{"compound": "Tm4Ir3Pt9", "space_group": "Pm-3m", "system": "interstitial B", "method": "DFT (r2SCAN)", "remark": "4f moments left out", "binding energy (BE) of one additional B atom [eV]": 2.49, "ΔV_rel(B_i) [Å3]": 7.7, "change in total magnetic moment of the cell on adding one B atom [μB]": 0.00}